Computed values

Formula & Space group & Method & Remark & Result \\
\hline
AuP & P2$_{1}$/c, no. 14 & r2SCAN+rVV10 & - & unit-cell volume (8 atoms) 181.7 Å³ \\
NbTi$_{4}$CN$_{4}$ & I4/mmm, no. 139 & PBEsol & - & unit-cell volume 193.8 Å³; number of atoms in the cell 20 \\
BiLuO$_{4}$ & R$\bar{3}$m, no. 166 & PBE & - & unit-cell volume (hexagonal axes) 228.1 Å³; number of atoms in the cell 18 \\
InBP$_{2}$ & P3m1, no. 156 & r2SCAN+D3(BJ) & - & unit-cell volume (Z = 1) 71.55 Å³ \\
GaNiBa$_{2}$ & R3m, no. 160 & r2SCAN+rVV10 & - & unit-cell volume (hexagonal axes) 421.3 Å³; number of formula units Z 3 \\
Ti$_{4}$GeSe$_{10}$ & P$\bar{3}$m1, no. 164 & rev-vdW-DF2 & - & unit-cell volume (Z = 1) 325.9 Å³ \\
SnCo$_{2}$Fe$_{5}$ & I4/mmm, no. 139 & HSE06 & - & unit-cell volume (16 atoms) 212.9 Å³ \\
CuCoTa$_{2}$ & Amm2, no. 38 & PET-OMat-S (machine-learned potential) & doubtful: it relaxed to a cell whose proportions differ from the given one's by over 8% & unit-cell volume 117.7 Å³; number of atoms in the cell 8 \\
rock-salt BiY & - & PET-OMat-S (machine-learned potential) & - & unit-cell volume 254.9 Å³; number of atoms in the cell 8; volume per atom 31.86 Å³ \\
UTl$_{5}$Te$_{4}$ & C2/m, no. 12 & r2SCAN+rVV10 & - & unit-cell volume 687.2 Å³; number of formula units Z 2 \\
In4TeSeS2 & P3m1 & PBE+D3(BJ) & - & unit-cell volume 234.3 Å³; number of formula units Z 1 \\
tetragonal Nb$_{5}$Ge$_{3}$ & - & r²SCAN & - & unit-cell volume 533.4 Å³; number of atoms in the cell 32 \\
Ga4SbAs3 & P-43m & PBE & - & unit-cell volume (8 atoms) 202.5 Å³ \\
scheelite LuLiF$_{4}$ & - & r2SCAN+SOC & - & unit-cell volume 274.2 Å³; number of atoms in the cell 24 \\
AlGaY$_{2}$N$_{4}$ & Cm, no. 8 & PBEsol & - & unit-cell volume 229.6 Å³; number of formula units Z 2 \\
Y5InN6 & C2/m & PET-OMAD-S+D3(BJ) (machine-learned potential) & - & unit-cell volume (24 atoms) 328.6 Å³ \\
SnC & P4$_{2}$/mnm, no. 136 & MACE-MPA-0 (machine-learned potential) & - & unit-cell volume (8 atoms) 137.0 Å³ \\
Sc$_{2}$GeTe$_{4}$ & C2/m, no. 12 & r2SCANh & - & unit-cell volume 418.0 Å³; number of formula units Z 2 \\
AuPt$_{2}$ & P6$_{3}$/mmc, no. 194 & r²SCAN & - & unit-cell volume (Z = 2) 95.94 Å³ \\
PtCdLa$_{2}$O$_{6}$ & P2$_{1}$/c, no. 14 & r2SCAN+rVV10 & - & unit-cell volume 271.0 Å³; number of formula units Z 2 \\
NbVCN & C2/m, no. 12 & PET-MAD-S 1.6 (machine-learned potential) & - & unit-cell volume 161.5 Å³; number of atoms in the cell 16 \\
AlNOF$_{4}$ & Pmmn, no. 59 & r2SCAN+rVV10 & - & unit-cell volume 305.8 Å³; number of formula units Z 4 \\
K4AuO4 & I4/m & r²SCAN & - & unit-cell volume 330.7 Å³; number of atoms in the cell 18; volume per atom 18.37 Å³ \\
MgSrPF & P4/nmm, no. 129 & WC & - & unit-cell volume 155.4 Å³; number of formula units Z 2 \\
Ac2ZnGe & Fm-3m & LDA & - & unit-cell volume (16 atoms) 437.1 Å³ \\
ordered inverse spinel SnZn$_{2}$O$_{4}$ & P4$_{1}$22, no. 91 & HSEsol & - & unit-cell volume 316.4 Å³; number of formula units Z 4 \\
GaAl$_{2}$Cu$_{3}$Se$_{6}$ & C2, no. 5 & r2SCAN+D3(BJ)-ATM & - & unit-cell volume 513.6 Å³; number of atoms in the cell 24; volume per atom 21.40 Å³ \\
Li$_{2}$BaS$_{2}$ & P$\bar{3}$m1, no. 164 & PBEsol & - & unit-cell volume (Z = 1) 109.8 Å³ \\
Li$_{3}$N & Pm$\bar{3}$n, no. 223 & r²SCAN & - & unit-cell volume (8 atoms) 62.80 Å³; volume per atom 7.850 Å³ \\
Ga$_{2}$Rh$_{2}$ZrHfMg$_{2}$ & P$\bar{4}$m2, no. 115 & GAM & - & unit-cell volume 140.3 Å³; number of formula units Z 1 \\
SrCuP & P63/mmc & HSEsol & - & unit-cell volume (Z = 2) 121.3 Å³ \\
OsSrLi$_{2}$O$_{6}$ & Fm$\bar{3}$m, no. 225 & HSE06 & - & unit-cell volume 603.9 Å³; number of atoms in the cell 40 \\